{"formula": "GaRuSr2", "sg": "R3m, rhombohedral", "xc": "PBEsol+DMFT", "coefficient of the T-linear term in the electronic heat capacity [mJ/(mol K²)]": 10.948}
{"formula": "SrNi4Ga2", "sg": "I4/mcm", "case": "(101) surface, 5.2 Å film", "xc": "PBEsol+DMFT", "coefficient of the T-linear term in the electronic heat capacity [mJ/(mol K²)]": 17.822}
{"formula": "CdTi4Sb", "sg": "P-6m2, hexagonal", "xc": "PBEsol+DMFT", "coefficient of the T-linear term in the electronic heat capacity [mJ/(mol K²)]": 21.642}
{"formula": "Ni2MgSi2", "case": "slab cut parallel to the (100) plane, around 11 Å in thickness, indices relative to the ordered structure's axes", "xc": "PBEsol+DMFT", "coefficient of the T-linear term in the electronic heat capacity [mJ/(mol K²)]": 5.885}
{"formula": "V2S", "sg": "P4/nmm, tetragonal", "xc": "PBEsol+DMFT", "coefficient of the T-linear term in the electronic heat capacity [mJ/(mol K²)]": 6.474}
{"formula": "CoRh7", "sg": "Fm-3m, cubic", "xc": "PBEsol+DMFT", "remark": "not the ground state", "coefficient of the T-linear term in the electronic heat capacity [mJ/(mol K²)]": 46.424}
{"formula": "VHfSb", "sg": "I4/mmm, tetragonal", "xc": "PBEsol+DMFT", "coefficient of the T-linear term in the electronic heat capacity [mJ/(mol K²)]": 4.173}
{"formula": "TiPtSi2", "sg": "Pmn21", "case": "(010) surface, 11.1 Å film", "xc": "PBEsol+DMFT", "coefficient of the T-linear term in the electronic heat capacity [mJ/(mol K²)]": 9.756}
{"formula": "GaRh2CaSi", "sg": "I4mm, tetragonal", "case": "pressurized to 5 GPa", "xc": "PBEsol+DMFT", "coefficient of the T-linear term in the electronic heat capacity [mJ/(mol K²)]": 4.560}
{"formula": "Ni2Pt2Co", "sg": "R3m, rhombohedral", "case": "(11-20) facet, thickness t = 5.3 Å", "xc": "PBEsol+DMFT", "coefficient of the T-linear term in the electronic heat capacity [mJ/(mol K²)]": 106.55}
{"formula": "InAu3Ni", "sg": "I4mm, tetragonal", "case": "pressurized to 10 GPa", "xc": "PBEsol+DMFT", "coefficient of the T-linear term in the electronic heat capacity [mJ/(mol K²)]": 8.165}
{"formula": "AlTi3Co4", "sg": "Im-3m, cubic", "case": "at the lattice parameters of Co4Ti3Fe", "xc": "PBEsol+DMFT", "coefficient of the T-linear term in the electronic heat capacity [mJ/(mol K²)]": 44.304}
{"formula": "NiMoFe2Ta2", "sg": "C2/m, monoclinic", "xc": "PBEsol+DMFT", "coefficient of the T-linear term in the electronic heat capacity [mJ/(mol K²)]": 22.242}
{"formula": "Ni2YSiAs", "sg": "Fmm2, orthorhombic", "xc": "PBEsol+DMFT", "coefficient of the T-linear term in the electronic heat capacity [mJ/(mol K²)]": 5.660}
{"formula": "FeLaMg2Ba", "sg": "P4/mmm, tetragonal", "xc": "PBEsol+DMFT", "coefficient of the T-linear term in the electronic heat capacity [mJ/(mol K²)]": 13.455}
{"formula": "Al2CuCoRh2Ti2", "sg": "P-4m2, tetragonal", "xc": "PBEsol+DMFT", "coefficient of the T-linear term in the electronic heat capacity [mJ/(mol K²)]": 28.912}